Compound & Symmetry & Theory & Remark & Total magnetic moment [μB per formula unit] \\
\hline
Cd5Se4S & P3m1 & r2SCAN & - & 0.00 \\
Sr$_{3}$Fe$_{2}$PbO$_{9}$ & P$\bar{3}$m1 & vdW-DF2 & another spin order may be lower & 7.42 \\
HfTeSe & P3m1 & r²SCAN+D4 & - & 0.00 \\
Tl2PtSe2 & Pbam & r2SCAN & - & 0.00 \\
VInO$_{2}$ & R$\bar{3}$m & LDA & - & 0.00 \\
Ac$_{2}$Os$_{2}$I & P$\bar{6}$m2 & r²SCAN+rVV10 & the magnetic order is undecided & 1.08 \\
BaAuNiF$_{6}$ & C2 & B3LYP & another spin order may be lower & 1.00 \\
Nd$_{3}$Ni$_{13}$B$_{2}$ & P6/mmm & HSE06 & in its own antiferromagnetic order; 4f moments left out & 0.00 \\
Cs3PrS3 & C2/m & r2SCAN & 4f moments left out & 0.00 \\
Ca$_{2}$PtGa & Amm2 & r2SCAN & - & 0.00 \\
CaNiCo$_{2}$O$_{6}$ & C2/m & r2SCAN & - & 0.00 \\
Sc$_{4}$AlN$_{3}$ & P6$_{3}$/mmc & r2SCAN & - & 0.00 \\
gamma-Fe2SiO4 & Fd-3m & r²SCAN+U & - & 0.00 \\
cesium vanadium trioxide & Pbcm & r2SCAN & - & 0.00 \\
VPS4 & P-1 & r²SCAN+rVV10 & - & 0.00 \\
magnesium chloride bromide & P2/m & HSE06+D3 & - & 0.00 \\